DFT results

crystal & space group & functional & ΔE$_{f}$ [eV per atom] \\
\hline
EuB$_{6}$ & #221 & r2SCAN & -0.56 \\
CdSbO3 & R3 & r2SCAN+rVV10 & -1.40 \\
InAlTe$_{2}$ & #23 & LDA & -0.21 \\
BaAg2 & P6/mmm & MS2 & -0.20 \\